crystal; symmetry; method; result
triclinic C12H12N2O3S; P-1; r2SCAN+rVV10; "shortest C–H bond length 1.08 Å; shortest O–N bond length 1.22 Å; shortest C–N bond length 1.29 Å; minimum C–C interatomic distance 1.36 Å; shortest C–O bond length 1.36 Å; shortest C–S bond length 1.74 Å"
monoclinic Ga3Cu6Y2CaSr6O21; Cc; r2SCAN; "shortest Ga–O bond length 1.83 Å; shortest Cu–O bond length 1.90 Å; shortest Y–O bond length 2.35 Å; shortest Ca–O bond length 2.42 Å; shortest Sr–O bond length 2.45 Å"
NaBa4Mn2O9; P321; r2SCAN+U; "shortest Mn–O bond length 1.81 Å; shortest Na–O bond length 2.36 Å; shortest Ba–O bond length 2.66 Å"
tetragonal NaLi2TaSe4 (sodium lithium tantalum selenide); P-42m; r2SCAN+rVV10; "shortest Ta–Se bond length 2.40 Å; shortest Li–Se bond length 2.59 Å; shortest Na–Se bond length 2.93 Å"